Computed values

1. Cu2ZnSnS4 (space group I-42m), Mg_Cu defect: r2SCAN with HSE06 band edges transition level above valence band (+1/0) 1.14 eV, transition level below conduction band (+1/0) 0.02 eV
2. ScCo2Sn (space group I4/mmm), u: 7.2, double counting: fixed, bands: pbesol, kelvin: 600: PBEsol+DMFT at 600 K with U = 7.2 eV and a fixed double counting magnetic ions' share of the states at the poorer edge of the gap by DMFT, taken as 0 if there is no gap or a wide band sets it 0.00 %
3. Nb2FeRuAs2 (space group Pm): r²SCAN mean Bader charge (Nb) 1.27 e, mean Bader charge (Fe) -0.42 e, mean Bader charge (Ru) -0.77 e, mean Bader charge (As) -0.67 e
4. MnSiO3 (space group P21/c): HSE sizes of the largest moments within atomic spheres (Mn) 4.24 μB